{"formula": "ThPbTe3", "sg": "No. 70", "case": "temperature: 300", "xc": "derived from AMSET without the carriers' screening of phonons (r2SCAN's bands fitted to HSE06's, with spin-orbit coupling), and from the phonons' Boltzmann equation (r2SCAN)", "peak figure of merit with holes at 600 K for the lattice scaled from 300 K": 0.47}
{"formula": "ZnGa2GeN4", "sg": "Pmn21", "case": "temperature: 600, bands: hse06, carriers: holes, doping: 19", "xc": "derived from AMSET without the carriers' screening of phonons (r2SCAN's bands fitted to HSE06's, with spin-orbit coupling), and from the phonons' Boltzmann equation (r2SCAN)", "peak figure of merit with holes at 600 K for the lattice scaled from 300 K": 0.0166}